Simulation summary

Within HSE, a thin (100)-oriented layer of BiPdCa (about 11 Å thick (on the ordered crystal's own axes)) is found to have a near-Fermi-level density of states (DOS, window half-width ≈ 0.2 eV) of 0.350 states/eV per atom.

Within r2SCAN+rVV10, Zr3GeO8(001)/NiSi(001) (remark: an idealized interface; this method failed its lab check) is found to have a clamped-ion interfacial 1/C of -0.3 m²/F and an additional equivalent oxide thickness (EOT) with clamped ions of -0.1 Å.

tetragonal diplatinum silicide was studied in r²SCAN, where its current spin polarization P (majority minus minority) equals 0.00 %, its minimum plasma frequency over all directions equals 6.21 eV, its largest principal plasma frequency equals 9.22 eV, its product of bulk resistivity and electron mean free path equals 10.9 10⁻¹⁶ Ω m², its ρλ along the best axis equals 6.4 10⁻¹⁶ Ω m² and its highest ρλ among the transport axes equals 16.9 10⁻¹⁶ Ω m².

Within r2SCAN + spin-orbit coupling, Y4Te3Se4 (space group No. 12) is found to have an intrinsic S at 900 K of -440 μV K⁻¹.

Within r²SCAN, Zn3Pd4MgSr2 (space group No. 115) is found to have a real part of the dielectric constant at a wavelength of 633 nm of -12 and an imaginary relative permittivity (2nk) at 633 nm of 13.

Within r²SCAN, Cs3Na2ScF9 (space group P-3m1) is found to have a formation energy from the elements of -3.2 eV/atom.

Within r²SCAN, AlBa2GeP (space group No. 11) (on the lattice of Ba2AlSnP) is found to have an elastic-constant Debye temperature TD of 180.1 K.

V2Ni (space group P-3m1) was studied in r²SCAN, where its crystal density equals 7.266 g/cm^3, its ⟨dNN⟩ equals 2.461 Å, its cell parameter a equals 4.107 Å, its lattice parameter c equals 5.025 Å and its ⟨d⟩ from the Ni site to its 8 NNs equals 2.530 Å.